compound, space group, system, functional, result, measured
cubic Li2ZnH4, Fd-3m, -, DFT (r2SCAN), ρ_calc 2.30 g/cc; cohesive energy (E_coh) 2.25 eV atom⁻¹, -
tetragonal BaPbMnO4, I4mm, -, DFT (r2SCAN), ρ_calc 7.78 g/cc; E_compound − E_competing phases 130 meV atom⁻¹; cohesive energy (E_coh) 4.88 eV atom⁻¹, -
rhombohedral Ca2MgNi7B2, R3m, -, DFT (r2SCAN), ρ_calc 5.96 g/cc; E_compound − E_competing phases 239 meV atom⁻¹; cohesive energy (E_coh) 4.31 eV atom⁻¹; density of states at the Fermi energy 0.58 per eV per atom, -
cubic CdPo (cadmium polonide), F-43m, -, r²SCAN+rVV10, ρ_calc 7.08 g/cc; E_compound − E_competing phases -179 meV atom⁻¹; cohesive energy (E_coh) 2.19 eV atom⁻¹, density = 7.2 g/cm³ (sphalerite)
rhombohedral SnSe2 (tin diselenide), R-3m, -, r²SCAN+rVV10, ρ_calc 5.72 g/cc; E_compound − E_competing phases 6 meV atom⁻¹; cohesive energy (E_coh) 3.39 eV atom⁻¹, "SnSe2 (P-3m1): cohesive energy = 3.03 eV per atom (heats of formation); SnSe2 (trigonal, P-3m1): density = 6.01 g/cm³"
GeSb4Te4, P-3m1, -, r²SCAN+rVV10, ρ_calc 6.40 g/cc; E_compound − E_competing phases 23 meV atom⁻¹; cohesive energy (E_coh) 2.88 eV atom⁻¹; density of states at the Fermi energy 0.03 per eV per atom, GeSb4Te4 (trigonal): density = 6.507 g/cm³ (calculated from X-ray cell)
trigonal Li7SbS2, P3m1, -, DFT (r2SCAN), ρ_calc 2.30 g/cc; E_compound − E_competing phases 98 meV atom⁻¹; cohesive energy (E_coh) 3.05 eV atom⁻¹, -
rutile titanium dioxide, P42/mnm, -, DFT (PBE), ρ_calc 4.15 g/cc; E_compound − E_competing phases 39 meV atom⁻¹; cohesive energy (E_coh) 6.86 eV atom⁻¹, "density = 4.2 g/cm³ (rutile), cohesive energy = 6.63 eV per atom (rutile)"
cubic SbAs (antimony arsenide), P213, -, DFT (r2SCAN), ρ_calc 5.56 g/cc; E_compound − E_competing phases 33 meV atom⁻¹; cohesive energy (E_coh) 2.68 eV atom⁻¹, "SbAs (hexagonal, R-3m): density = 6 g/cm³ (298 K)"
YbAc2S4, I-42d, -, DFT (r2SCAN), ρ_calc 7.13 g/cc; E_compound − E_competing phases 43 meV atom⁻¹; cohesive energy (E_coh) 5.46 eV atom⁻¹, -
hexagonal CsNaSe, P63/mmc, -, DFT (PBE), ρ_calc 3.54 g/cc; E_compound − E_competing phases 58 meV atom⁻¹; cohesive energy (E_coh) 2.53 eV atom⁻¹, -
trigonal KBaBiCl6, P31c, -, r²SCAN+rVV10, ρ_calc 3.94 g/cc; E_compound − E_competing phases 38 meV atom⁻¹; cohesive energy (E_coh) 3.58 eV atom⁻¹, -
trigonal Rb2Sb2Al2O7, P-3m1, -, DFT (PBEsol), ρ_calc 4.105 g/cc; mean nearest-neighbour distance 1.985 angstrom; unit cell dimension a 5.687 angstrom; lattice constant c 8.382 angstrom; average Rb-site bond length (9 nearest neighbors) 3.042 angstrom, -
tetragonal LiAg2VO4, I-4, -, DFT (r2SCAN), ρ_calc 5.34 g/cc; E_compound − E_competing phases 10 meV atom⁻¹; cohesive energy (E_coh) 4.60 eV atom⁻¹, -
hexagonal WBeB4, P6/mmm, -, DFT (r2SCAN), ρ_calc 8.13 g/cc; E_compound − E_competing phases 213 meV atom⁻¹; cohesive energy (E_coh) 6.12 eV atom⁻¹; density of states at the Fermi energy 0.11 per eV per atom, -
BaOs2B2, I4/mmm, -, DFT (PBEsol), ρ_calc 9.98 g/cc; density of states at the Fermi energy 0.76 per eV per atom, -
rhombohedral CrVO3, R-3, -, DFT (r2SCAN), ρ_calc 5.11 g/cc; E_compound − E_competing phases 1 meV atom⁻¹; cohesive energy (E_coh) 5.88 eV atom⁻¹, -
Cs2Ag2BrCl5, I4mm, no spin, HSEsol, ρ_calc 4.50 g/cc, -
orthorhombic KFePO4, Pmn21, -, r²SCAN+U+rVV10, ρ_calc 2.98 g/cc, -
TiS2, R-3m, -, vdW-DF3-opt2, ρ_calc 3.20 g/cc; E_compound − E_competing phases 15 meV atom⁻¹; density of states at the Fermi energy 0.13 per eV per atom, TiS2 (P-3m1): density = 3.22 g/cm³ (approximate)
orthorhombic K2(NO3)(N3), Amm2, -, DFT (r2SCAN), ρ_calc 2.15 g/cc; E_compound − E_competing phases 111 meV atom⁻¹; cohesive energy (E_coh) 3.89 eV atom⁻¹, -
rocksalt tantalum carbide, Fm-3m, under uniaxial strain of +3.6% in the [001] direction, DFT (PBEsol), ρ_calc 14.27 g/cc; mean nearest-neighbour distance 2.209 angstrom; shortest Ta–neighbor distance in the first coordination shell 2.209 angstrom; maximum first-shell bond length around tantalum 2.300 angstrom; avg. transverse strain ε_T -0.495 %, unstrained TaC (Fm-3m): density = 14.48 g/cm³ (theoretical (fully dense))
rhombohedral Lu6TeO12, R-3, -, DFT (r2SCAN), ρ_calc 9.33 g/cc; E_compound − E_competing phases -38 meV atom⁻¹; cohesive energy (E_coh) 6.65 eV atom⁻¹, -
cubic ZrNiBeZn, F-43m, -, r²SCAN+rVV10, ρ_calc 7.01 g/cc; E_compound − E_competing phases 139 meV atom⁻¹; cohesive energy (E_coh) 4.40 eV atom⁻¹; density of states at the Fermi energy 0.21 per eV per atom, -
cubic CaCdS2, F-43m, -, DFT (r2SCAN), ρ_calc 3.20 g/cc; E_compound − E_competing phases 191 meV atom⁻¹; cohesive energy (E_coh) 3.71 eV atom⁻¹, -
LaCe3N, Pm-3m, -, DFT (PBE), ρ_calc 7.77 g/cc; E_compound − E_competing phases 87 meV atom⁻¹; cohesive energy (E_coh) 5.03 eV atom⁻¹; density of states at the Fermi energy 1.84 per eV per atom, -
tetragonal LaMn2Ge2, I4/mmm, -, DFT (r2SCAN), ρ_calc 6.63 g/cc; E_compound − E_competing phases -136 meV atom⁻¹; density of states at the Fermi energy 0.42 per eV per atom, -
orthorhombic Er3Ni2Al2Si2, Amm2, -, DFT (r2SCAN), ρ_calc 7.17 g/cc; E_compound − E_competing phases 118 meV atom⁻¹; density of states at the Fermi energy 0.57 per eV per atom, -
orthorhombic ScHfReIr7, Amm2, -, DFT (r2SCAN), ρ_calc 19.26 g/cc; E_compound − E_competing phases 50 meV atom⁻¹; cohesive energy (E_coh) 7.40 eV atom⁻¹; density of states at the Fermi energy 0.46 per eV per atom, -
orthorhombic Pt3Si, Pnma, -, DFT (r2SCAN), ρ_calc 17.16 g/cc; E_compound − E_competing phases 72 meV atom⁻¹; cohesive energy (E_coh) 5.96 eV atom⁻¹; density of states at the Fermi energy 0.23 per eV per atom, "density = 17.19 g/cm³ (β, CFe3 type)"
tetragonal LiSrHS, P4/nmm, -, DFT (r2SCAN), ρ_calc 3.07 g/cc; E_compound − E_competing phases 29 meV atom⁻¹; cohesive energy (E_coh) 3.60 eV atom⁻¹, -
hexagonal TiFeGe, P-62m, -, DFT (r2SCAN), ρ_calc 6.93 g/cc; cohesive energy (E_coh) 4.91 eV atom⁻¹; density of states at the Fermi energy 0.51 per eV per atom, -